DFT results

CdSnSbP in Cc, Ge_Sb; a hydrogen-like model (on r²SCAN+rVV10's band mass) (remark: a hydrogen-like estimate); acceptor charge transition level referenced to the VBM: 0.02 eV; ionisation energy of the defect's deepest level with respect to the closer band edge: 0.02 eV
ZnP2I in P21/c, Si_P; r²SCAN+rVV10, against HSE06's band edges; acceptor charge transition level referenced to the VBM: 0.59 eV; ionisation energy of the defect's deepest level with respect to the closer band edge: 0.59 eV; acceptor PL peak energy: 1.07 eV; classical barrier for nonradiative carrier capture: 0.56 eV
Ag2CdSiTeS3 in Cm, Ni_Si; r²SCAN, against HSE06's band edges; acceptor charge transition level referenced to the VBM: 0.41 eV; ionisation energy of the defect's deepest level with respect to the closer band edge: 0.41 eV; defect emission peak energy: 0.97 eV; classical barrier for nonradiative carrier capture: 2.01 eV
zinc-blende indium(III) arsenide in F-43m, Ni_In; r²SCAN+rVV10, against HSE06's band edges; acceptor charge transition level referenced to the VBM: 0.30 eV; ionisation energy of the defect's deepest level with respect to the closer band edge: 0.13 eV
AgCuCdSiTe4 in I-4, Mn_Si; r²SCAN+rVV10, against HSE06's band edges; acceptor charge transition level referenced to the VBM: 0.48 eV; ionisation energy of the defect's deepest level with respect to the closer band edge: 0.48 eV
Li8TaNb7O24 in R3, Sn on Nb's site; r²SCAN, against HSE06's band edges; acceptor charge transition level referenced to the VBM: 1.19 eV; ionisation energy of the defect's deepest level with respect to the closer band edge: 1.19 eV; defect emission peak energy: 2.55 eV; classical barrier for nonradiative carrier capture: 1.26 eV
zinc-blende InP in F-43m, Cu on In's site; r²SCAN+rVV10, against HSE06's band edges; acceptor charge transition level referenced to the VBM: 0.16 eV; ionisation energy of the defect's deepest level with respect to the closer band edge: 0.58 eV; defect emission peak energy: 0.76 eV; classical barrier for nonradiative carrier capture: 1.76 eV
AgHg2InS4 in Cm, Cd on In's site; r²SCAN+rVV10, against HSE06's band edges; acceptor charge transition level referenced to the VBM: 0.07 eV; ionisation energy of the defect's deepest level with respect to the closer band edge: 0.07 eV
Ag2Ga2Te3S in C2, Si_S; r²SCAN+rVV10, against HSE06's band edges; acceptor charge transition level referenced to the VBM: 0.66 eV; ionisation energy of the defect's deepest level with respect to the closer band edge: 0.66 eV